First-principles data

## Li6FeCrC2O14P2 (space group Pm, monoclinic)
r²SCAN+U results
formation energy from the elements: -2.22 eV per atom

## Mn3Y3S8 (space group R-3m, rhombohedral)
r2SCAN results
net spin moment: 1.00 Bohr magnetons per atom

## AlMgY (10-10) (space group P-62m, hexagonal), outermost layer AlMgY, subsurface Mg
r2SCAN results
WF: 3.50 eV

## AuCuSe2S2 (space group P21/m, monoclinic)
r2SCAN results
energy above the ground-state hull: 42 meV per atom
E_coh per atom: 3.15 eV per atom
volumetric mass density: 6.37 g/cc
ΔHf (incl. SOC): -0.104 eV per atom

## Ir2P(110) covered by TaSi2(10-10)
r²SCAN+rVV10 results
W_sep: 4.05 J m-2
d_min (film–substrate): 2.27 Å
CPD: -1.27 eV

## NpKCsO4 (space group I4mm, tetragonal)
r2SCAN results
me*: 2.30 mₑ

## WNbBa2O6 (space group Fm-3m, cubic), neutral Nb monovacancy (V_Nb), Nb-rich
r²SCAN+U results
formation enthalpy: 4.97 eV

## Na5CrCl8 (space group Cmmm)
r²SCAN+U+rVV10 results
width of the fully spin-polarized energy window below the VBM: 0.09 eV
fully spin-polarised energy range at the bottom of the conduction band: 1.35 eV

## PaRb5Se5 (space group C2/m, monoclinic)
r²SCAN shifted to the HSE06 gap with spin–orbit coupling results
index of refraction at 589 nm along a principal axis tilted 16° from a: 2.18
refractive index n for 589 nm light polarised at 37° to the c axis: 2.21
RI at 589 nm (along b): 2.39

## MgScZr (space group P3m1)
HSE12 results
DOS within ~0.2 eV of EF: 0.620 states/eV per atom
Voigt–Reuss–Hill shear modulus: 39.33 GPa
VRH-averaged elastic modulus E: 96.76 GPa
second-order elastic constant C11: 123.1 GPa
second-order elastic constant C12: 41.65 GPa
second-order elastic constant C13: 15.33 GPa

## KNaLaNbO5 (space group P4/nmm), Mg on Na's site
r²SCAN with HSE06 band edges results
remark: further charges may be stable
emission FWHM at 300 K for hole capture in charge state 0: 0.71 eV

## AlGaMg6 (space group P4/mmm, tetragonal)
r2SCAN results
elastic tensor component C11: 75.5 GPa
elastic tensor component C12: 34.8 GPa
elastic tensor component C13: 33.2 GPa
elastic tensor component C33: 76.7 GPa
elastic tensor component C44: 29.6 GPa
elastic tensor component C66: 30.5 GPa

## Ti2BaO4 (space group Pmmn, orthorhombic)
r²SCAN+U results
atomic volume: 14.5 Å^3/atom

## IrNiNb6 (space group Pm-3, cubic)
r2SCAN results
interband contribution to ε2 at 0.5 eV: 127
interband contribution to ε2 at 0.75 eV: 78
interband contribution to ε2 at 1 eV: 71
interband contribution to ε2 at 1.25 eV: 60
interband contribution to ε2 at 1.5 eV: 49
interband contribution to ε2 at 2 eV: 37

## Cr3Si-type PtV3
SCAN results
DOS within ~0.2 eV of EF: 1.288 states/eV per atom

## SrAg2PtGe (space group I4mm)
LDA (VWN) results
DOS within ~0.2 eV of EF: 0.475 states/eV per atom

## In2Mg6N (111) (space group Fm-3m, cubic), 20.4 Å film
HSEsol results
calculated band-gap energy: 0.00 eV

## Ga3Zn4PdSr2 (space group P-4m2, tetragonal)
r2SCAN results
Vzz at the Sr nucleus: -0.96 ×10²¹ V/m²
strontium electric field gradient (EFG) asymmetry parameter: 0.62
Sr quadrupolar coupling magnitude: 7.10 MHz
position of the highest-frequency peak in the strontium NQR spectrum: 1.15 MHz
Vzz at the Pd nucleus: 7.17 ×10²¹ V/m²
palladium electric field gradient (EFG) asymmetry parameter: 0.00

## GaCo4 (space group I4/m, tetragonal)
PBEsol results
current-weighted average electron MFP ⟨ℓ⟩ at 300 K: 19 nm
spin polarisation of the current towards the majority spin: 94 %

## Ru4Nb3Ge (space group R-3m, rhombohedral)
r2SCAN results
reflectivity (450 nm): 56 %
reflectivity (550 nm): 57 %
reflectivity (633 nm): 58 %
reflectivity (650 nm): 58 %

## Cd3Zn5Se8 (space group Pmm2), neutral Zn-on-Cd antisite (site 2 of 3), 32-atom cell
r2SCAN results
calculated widest DOS gap near the Fermi level EF: 1.419 eV
calculated HOMO-LUMO gap: 1.419 eV

## TaMnTe4 (space group P-3m1, trigonal)
r²SCAN with spin–orbit coupling results
MAE per unit volume: -0.40 MJ/m³
E_MAE: -0.41 meV per magnetic atom
magnetization due to electron spin: 0.24 T

## BiMn2Y5 (space group I4/mcm, tetragonal)
r2SCAN results
Bi 6p orbital occupancy per atom: 3.8
occupied Bi 6p band center relative to the Fermi level: -2.85 eV

## SnAg2Te2Se (space group Cmc21, orthorhombic), hole-type charge carriers
HSE06 with spin–orbit coupling results
S at carrier concentration 1e+18 cm⁻³ and T = 900 K: -149 uV/K
S at carrier concentration 1e+19 cm⁻³ and T = 900 K: 199 uV/K
S at carrier concentration 1e+20 cm⁻³ and T = 900 K: 273 uV/K
S at carrier concentration 1e+21 cm⁻³ and T = 900 K: 104 uV/K

## Ca4SrS5 (space group C2/m, monoclinic)
r2SCAN results
energy above the ground-state hull: 11 meV per atom
E_coh per atom: 4.94 eV per atom
volumetric mass density: 2.83 g/cc

## Hf3Pd4Bi4 (space group I-42m)
r2SCAN results
electron DOS mass mde: 0.27 mₑ
Nc at 300 K: 3.4e+18 cm⁻³
energy difference between the first and second conduction bands: 0.38 eV
mh*: 0.55 mₑ
valence-band density-of-states effective mass: 2.2 mₑ
effective density of states in the valence band at 300 K: 8.2e+19 cm⁻³

## Pt2CuAl4 (space group R-3m), wavelength: 800, thickness: 10
PBEsol, for the best-conducting or the mean polarisation results
remark: above a zero of ε1 at 2.21 eV that is too damped to count
energy of the first plasmon for the polarisation of highest conductivity or averaged over polarisations: 18.70 eV

## Ag2TmErS4 (space group P2/m, monoclinic)
r²SCAN+rVV10 shifted to the HSE06 gap results
refractive index extrapolated to infinite wavelength: 2.56
high-frequency dielectric constant: 6.56
refractive index n (λ = 589 nm): 2.71
long-wavelength birefringence: 0.093
birefringence at a wavelength of 589 nm: 0.127
Abbe number (νd): 14

## AcHI (space group R-3m, rhombohedral)
r²SCAN+rVV10 results
real dielectric function ε1(633 nm): 7.7
imaginary part of the dielectric function at 633 nm: 12

## Na2SiTeO6 (0001) (space group R3, rhombohedral)
r²SCAN+rVV10 results
E_surf: 0.54 J m-2

## Rh4AuIn5 (space group P4/mmm)
r2SCAN results
hyperbolic bandwidth: 0.00 eV
average interband contribution to Im(ε) in the 800–2500 nm range: 28

## CrPS3 (space group Pnma, orthorhombic)
r²SCAN+rVV10 shifted to the HSE06 gap results
refractive index extrapolated to infinite wavelength: 2.90
high-frequency dielectric constant: 8.40
refractive index n (λ = 589 nm): 3.30
long-wavelength birefringence: 0.202
birefringence at a wavelength of 589 nm: 0.342
direct absorption onset at α = 1 μm⁻¹: 1.52 eV